Computed values

Crystal & Space group & Method & Remark & Magnetic moment [μB/formula unit] \\
\hline
Sr4CdRe2O12 & P-1 & r2SCAN & - & 0.00 \\
L21 Co2FeSi & - & PBEsol+SOC & - & 5.32 \\
Cd2MgS3 & Cmc21, No. 36 & r2SCAN & - & 0.00 \\
Cs12Cu5O24V6 & P-1, No. 2 & r²SCAN+U & the magnetic order is undecided & 1.00 \\
O6PdSb2 & P-31m, No. 162 & r2SCAN & - & 0.00 \\
MgBi2O & Pmna & r2SCAN & - & 0.00 \\
antiperovskite Co3InN & - & M06-SX & - & 3.03 \\
L12 FeNi3 & Pm-3m, No. 221 & PBE & - & 5.00 \\
B2V3 & P4/mbm, No. 127 & r2SCAN & - & 0.00 \\
Pa3Si & P63/mmc, No. 194 & r2SCAN & - & 0.00 \\
CoCr2O6V & C2, No. 5 & PBE+U & - & 0.00 \\
paramontroseite O2V & Pnma, No. 62 & BEEF-vdW & - & 1.00 \\